Simulation summary

Ta3W4 (I4/mmm, #139) by r2SCAN meta-GGA => cell volume (14 atoms) 233.4 Å³
Th2O2NF (Pmmn) by r2SCAN meta-GGA => volume of the unit cell 184.4 Å³, number of formula units Z 2